Computed values

| Compound | Space group | Theory | Energy of formation [eV per atom] | experiment |
|---|---|---|---|---|
| Ga$_{2}$Te$_{3}$ | Cc, no. 9 | hybrid DFT (HSE06) | -0.42 | Ga2Te3 (α, F-43m): formation enthalpy -239 kJ/mol |